## monoclinic wolframite-type copper tungstate (P2/c)
PBEsol+SOC results
remark: not the ground state
net magnetic moment: 0.97 μB per formula unit

## ScFeBC (P4/nmm)
MS2 results
net magnetic moment: 1.77 μB/formula unit